r²SCAN+rVV10 shifted to the HSE06 gap run on KGeVTe3 (P2_1/m) finished: refractive index at 589 nm (along b) = 3.11, refractive index at 589 nm (nearly perpendicular to the bc plane) = 3.34, refractive index at 589 nm (at 8° from c) = 3.80
r²SCAN+U shifted to the HSE06 gap run on CaMo2O(PO4)2 (Pnma) finished: refractive index at 589 nm (along a) = 1.92, refractive index at 589 nm (along b) = 1.91, refractive index at 589 nm (along c) = 1.88
r²SCAN shifted to the HSE06 gap run on NdMo2SbO9 (C2/c) finished: refractive index at 589 nm (along b) = 2.05, refractive index at 589 nm (at 60° from c) = 2.06, refractive index at 589 nm (at 26° from a) = 2.09
r²SCAN+rVV10 shifted to the HSE06 gap run on HgBr (I4/mmm) finished: refractive index at 589 nm (across c) = 2.27, refractive index at 589 nm (along c) = 3.13; vs measured: refractive index = 2.12 (β, tetragonal, in the basal plane), refractive index = 2.98 (β, tetragonal, along c)
r²SCAN+rVV10 shifted to the HSE06 gap run on Ba2SiSe2S2 (P2_1/m) finished: refractive index at 589 nm (along b) = 2.29, refractive index at 589 nm (nearly perpendicular to the bc plane) = 2.31, refractive index at 589 nm (at 10° from c) = 2.38
r²SCAN shifted to the HSE06 gap run on Li5AgSe3 (C2/c) finished: refractive index at 589 nm (nearly perpendicular to the bc plane) = 2.30, refractive index at 589 nm (along b) = 2.32, refractive index at 589 nm (at 3° from c) = 2.35
r²SCAN+rVV10 shifted to the HSE06 gap run on LiGaCl4 (I-4) finished: refractive index at 589 nm (across c) = 1.69, refractive index at 589 nm (along c) = 1.70
r²SCAN shifted to the HSE06 gap run on seligmannite PbCuAsS3 finished: refractive index at 589 nm (along a) = 3.16, refractive index at 589 nm (along b) = 3.24, refractive index at 589 nm (along c) = 3.14